Calculated properties

Calculations on a 2D sheet of S$_6$TiZr$_2$ (C2/m, No. 12) (1 ML) with PET-MAD-S 1.6+D3(BJ) (machine-learned potential) yield a cleavage energy of 0.39 J/m2.
With SevenNet-l3i5 (machine-learned potential), we obtain for Fe$_2$InY$_2$ (Cmmm, No. 65) an energy of formation of -0.25 eV/atom.
Calculations on RuY (P6$_3$/mmc, No. 194) with HSE06 yield a theoretical band gap of 0.00 eV.
Calculations on Ga$_8$Ir$_2$Mn (C2/m, No. 12) with r2SCAN yield an elastic constant (C44) of 17.1 GPa, an elastic constant (C55) of 37.4 GPa, an elastic constant (C66) of 62.4 GPa, an elastic constant (C15) of 8.2 GPa, an elastic constant (C25) of -9.4 GPa and an elastic constant (C35) of 29.8 GPa.